First-principles data

- (01-12) Y2S3O12 surface (space group R-3c), O-terminated, with SO2 beneath: r2SCAN out-of-plane displacement of outer oxygen atoms (positive away from the slab centre) -0.06 angstrom